Computed values

xenon in Fm-3m by HSE12+SOC => calculated Eg^dir 7.272 eV, median photon energy of the optical transitions 11.12 eV [lab value: Xe (solid, Fm-3m): band gap = 9.28 eV (exciton absorption spectrum)]